r2SCAN+rVV10 shifted to the HSE06 gap gives KNaTaCl6 in P-31c a RI (long-wavelength limit) of 1.75, a high-frequency dielectric constant ε_∞ of 3.07, an index of refraction at 589 nm of 1.71, a birefringence in the long-wavelength limit of 0.033, a birefringence value (Δn) at λ = 589 nm of 0.044 and a direct absorption edge (α = 1 μm⁻¹) of 1.53 eV.
r2SCAN+rVV10 shifted to the HSE06 gap gives PaOSI in R3m a RI (long-wavelength limit) of 2.82, a high-frequency dielectric constant ε_∞ of 7.95, an index of refraction at 589 nm of 3.26, a birefringence in the long-wavelength limit of 0.205, a birefringence value (Δn) at λ = 589 nm of 0.188 and a direct absorption edge (α = 1 μm⁻¹) of 1.84 eV.
r2SCAN+rVV10 shifted to the HSE06 gap gives Ag2MgGeTe4 in I-42m a RI (long-wavelength limit) of 3.05, a high-frequency dielectric constant ε_∞ of 9.32, an index of refraction at 589 nm of 2.85, a birefringence in the long-wavelength limit of 0.167, a birefringence value (Δn) at λ = 589 nm of 0.454 and a direct absorption edge (α = 1 μm⁻¹) of 0.84 eV.
r2SCAN+rVV10 shifted to the HSE06 gap gives Pb2GeS4 in P2_1/c a RI (long-wavelength limit) of 2.73, a high-frequency dielectric constant ε_∞ of 7.45, an index of refraction at 589 nm of 2.97, a birefringence in the long-wavelength limit of 0.140, a birefringence value (Δn) at λ = 589 nm of 0.194 and a ν_d of 8.9.